Simulation summary

According to r2SCAN with the coupling to phonons, L12 LaSn$_{3}$ (Pm$\bar{3}$m, no. 221) has an electronic heat capacity coefficient γ$_{el}$ (r2SCAN functional) of 12.91 mJ/(mol K²). When LaSn3 (Pm-3m) is measured, the Sommerfeld coefficient is 11.6 mJ/(mol K²).